Calculated properties

We ran r2SCAN shifted to the HSE06 gap on sodium hydrogen difluoride (Pnnm) and found that its refractive index at 589 nm (along a) is 1.34, its refractive index at 589 nm (along b) is 1.31 and its refractive index at 589 nm (along c) is 1.29. In experiments on NaHF2 (R-3m), the refractive index is 1.33 (single crystal, at 589 nm, along c). We ran r2SCAN+U shifted to the HSE06 gap on cerium(III) arsenate (P21/c) and found that its refractive index at 589 nm (along b) is 1.82, its refractive index at 589 nm (nearly perpendicular to the ab plane) is 1.82 and its refractive index at 589 nm (at 5° from a) is 1.86. When it is measured, the refractive index is 1.825 (gasparite, monazite type, at 589 nm, middle principal value, natural mineral). When Rb2NpI4Cl2 (C2/m) is calculated with r2SCAN+rVV10 shifted to the HSE06 gap, the refractive index at 589 nm (at 48° from c) is 1.93, the refractive index at 589 nm (at 40° from a) is 2.08 and the refractive index at 589 nm (along b) is 2.12. When C18H18Eu2N2O22 (P-1) is calculated with r2SCAN+rVV10 shifted to the HSE06 gap, the refractive index at 589 nm (at 33° from a) is 1.59, the refractive index at 589 nm (at 19° from c) is 1.75 and the refractive index at 589 nm (at 21° from b) is 1.81. We ran r2SCAN shifted to the HSE06 gap on KTb(SeO4)2 (P-3) and found that its refractive index at 589 nm (across c) is 1.64 and its refractive index at 589 nm (along c) is 1.67. When rubidium dysprosium sulfate (Pnna) is calculated with r2SCAN shifted to the HSE06 gap, the refractive index at 589 nm (along a) is 1.65, the refractive index at 589 nm (along b) is 1.62 and the refractive index at 589 nm (along c) is 1.67. When Bi2Au3K2Fr (R-3m) is calculated with r2SCAN+rVV10 shifted to the HSE06 gap, the refractive index at 589 nm (across c) is 4.12 and the refractive index at 589 nm (along c) is 4.49. When WBaN3 (P21/c) is calculated with r2SCAN shifted to the HSE06 gap, the refractive index at 589 nm (at 5° from c) is 2.63, the refractive index at 589 nm (along b) is 2.99 and the refractive index at 589 nm (nearly perpendicular to the bc plane) is 3.81. We ran r2SCAN+rVV10 shifted to the HSE06 gap on CuRb4CsSb2 (R-3m) and found that its refractive index at 589 nm (across c) is 3.07 and its refractive index at 589 nm (along c) is 3.97. We ran r2SCAN+rVV10 shifted to the HSE06 gap on NaLi2CuBr4 (I-42m) and found that its refractive index at 589 nm (across c) is 1.73 and its refractive index at 589 nm (along c) is 1.74. When Bi4IrCo3Ti4 (P-43m) is calculated with DFT (r2SCAN) (remark: doubtful: two programs disagree under PBEsol), the refractive index at 589 nm is 5.713. When NbP2O7 (P21) is calculated with r2SCAN shifted to the HSE06 gap, the refractive index at 589 nm (at 35° from c) is 1.78, the refractive index at 589 nm (along b) is 2.02 and the refractive index at 589 nm (at 18° from a) is 2.17. We ran r2SCAN shifted to the HSE06 gap on SrK2GeO4 (I-4) and found that its refractive index at 589 nm (across c) is 1.66 and its refractive index at 589 nm (along c) is 1.64. When SnUF6 (P2/c) is calculated with r2SCAN+rVV10 shifted to the HSE06 gap, the refractive index at 589 nm (along b) is 1.67, the refractive index at 589 nm (nearly perpendicular to the bc plane) is 1.71 and the refractive index at 589 nm (at 3° from c) is 1.73. When RbGdSeS (R3m) is calculated with r2SCAN+rVV10 shifted to the HSE06 gap, the refractive index at 589 nm (across c) is 2.41 and the refractive index at 589 nm (along c) is 2.27. We ran r2SCAN+rVV10 shifted to the HSE06 gap on C31H41ClCuN5O (P1) and found that its refractive index at 589 nm (perpendicular to the ab plane) is 1.68, its refractive index at 589 nm (at 33° from a) is 1.73 and its refractive index at 589 nm (at 36° from b) is 1.83. When C11H16N2O6Zn (P1) is calculated with r2SCAN+rVV10 shifted to the HSE06 gap, the refractive index at 589 nm (at 10° from b) is 1.55, the refractive index at 589 nm (at 16° from c) is 1.71 and the refractive index at 589 nm (at 43° from a) is 1.77. We ran r2SCAN+rVV10 shifted to the HSE06 gap on anti-PbCl2-type caesium selenide and found that its refractive index at 589 nm (along a) is 2.11, its refractive index at 589 nm (along b) is 2.11 and its refractive index at 589 nm (along c) is 2.15. When C6H10CuN2O6S (P-1) is calculated with r2SCAN+rVV10 shifted to the HSE06 gap, the refractive index at 589 nm (at 34° from b) is 1.55, the refractive index at 589 nm (at 33° from a) is 1.67 and the refractive index at 589 nm (at 28° from c) is 1.76. When C8H20Ga2O2 (P-1) is calculated with r2SCAN+rVV10 shifted to the HSE06 gap, the refractive index at 589 nm (at 29° from c) is 1.57, the refractive index at 589 nm (at 21° from a) is 1.60 and the refractive index at 589 nm (at 37° from b) is 1.63. We ran r2SCAN shifted to the HSE06 gap on Tl2ZrP2O8 (P-3) and found that its refractive index at 589 nm (across c) is 1.84 and its refractive index at 589 nm (along c) is 1.82. We ran r2SCAN shifted to the HSE06 gap with spin–orbit coupling on demicheleite-(Br) (bismuth sulfide bromide) and found that its refractive index at 589 nm (along a) is 3.11, its refractive index at 589 nm (along b) is 3.63 and its refractive index at 589 nm (along c) is 3.41. We ran r2SCAN+U shifted to the HSE06 gap on CoZnCs2O4 (Fddd) and found that its refractive index at 589 nm (along a) is 2.07, its refractive index at 589 nm (along b) is 1.85 and its refractive index at 589 nm (along c) is 1.81. When UBaCs2Se4 (P2/m) is calculated with r2SCAN+rVV10 shifted to the HSE06 gap, the refractive index at 589 nm (at 33° from c) is 2.11, the refractive index at 589 nm (at 16° from a) is 2.26 and the refractive index at 589 nm (along b) is 2.28. When PdCaF5 (C2/c) is calculated with r2SCAN shifted to the HSE06 gap, the refractive index at 589 nm (perpendicular to the bc plane) is 1.64, the refractive index at 589 nm (along b) is 1.66 and the refractive index at 589 nm (along c) is 2.22. We ran r2SCAN+rVV10 shifted to the HSE06 gap on C26H19N3O6 (C2) and found that its refractive index at 589 nm (at 8° from c) is 1.60, its refractive index at 589 nm (nearly perpendicular to the bc plane) is 1.92 and its refractive index at 589 nm (along b) is 1.97. When TiAg3Y3S8 (R-3m) is calculated with r2SCAN shifted to the HSE06 gap, the refractive index at 589 nm (across c) is 3.32 and the refractive index at 589 nm (along c) is 3.13. When Tc3Se4Cl (P-1) is calculated with r2SCAN+rVV10 shifted to the HSE06 gap, the refractive index at 589 nm (at 12° from c) is 3.84, the refractive index at 589 nm (at 24° from b) is 4.22 and the refractive index at 589 nm (nearly perpendicular to the bc plane) is 4.39. When W6NaCCl18 (P1) is calculated with r2SCAN+U+rVV10 shifted to the HSE06 gap, the refractive index at 589 nm (at 28° from a) is 2.21, the refractive index at 589 nm (at 54° from b) is 2.30 and the refractive index at 589 nm (at 22° from c) is 2.44. When Tl2HgSiTe4 (I-42m) is calculated with r2SCAN+rVV10 shifted to the HSE06 gap, the refractive index at 589 nm (across c) is 3.57 and the refractive index at 589 nm (along c) is 4.92. When Ru2BaO6 (Pbam) is calculated with r2SCAN shifted to the HSE06 gap, the refractive index at 589 nm (along a) is 3.58, the refractive index at 589 nm (along b) is 3.45 and the refractive index at 589 nm (along c) is 4.75. When ZnSO4 (I-4) is calculated with r2SCAN shifted to the HSE06 gap, the refractive index at 589 nm (across c) is 1.55 and the refractive index at 589 nm (along c) is 1.54. Experimentally, ZnSO4 (zincosite) has a refractive index of 1.669 (at 589 nm).